Compound & Space group & Case & Theory & Result \\
\hline
Li5PuSe4 & Immm & - & r2SCAN & mean Bader atomic volume of lithium 4.0 Å³; mean Bader atomic volume of plutonium 21.1 Å³; mean Bader atomic volume of selenium 44.1 Å³ \\
Ta4MoAs4 & I4/m & - & r2SCAN & electric field gradient V_zz at Ta -12.0 ×10²¹ V/m²; Ta quadrupolar asymmetry parameter η_Q 0.12; absolute value of the nuclear quadrupole coupling constant of tantalum 921 MHz; Ta NQR frequency ν_NQR (highest line) 197 MHz; electric field gradient V_zz at Mo -8.10 ×10²¹ V/m²; Mo quadrupolar asymmetry parameter η_Q 0.00 \\
CuScSnSe3 & P21/m & 119Sn Mössbauer spectrum & r2SCAN & isomeric shift of Sn referred to CaSnO3 or SnO2 3.95 mm/s; Sn quadrupole splitting 0.29 mm/s; electric field gradient V_zz at Sn -3.14 ×10²¹ V/m²; Sn quadrupolar asymmetry parameter η_Q 0.88 \\
Mg2Al2Te2S3 & P-3m1 & electron transport & HSE06+SOC & highest power factor normalised by the relaxation time at 300 K 13 ×10¹⁰ W/(m K² s); highest power factor normalised by the relaxation time at 600 K 35 ×10¹⁰ W/(m K² s); highest power factor normalised by the relaxation time at 900 K 63 ×10¹⁰ W/(m K² s) \\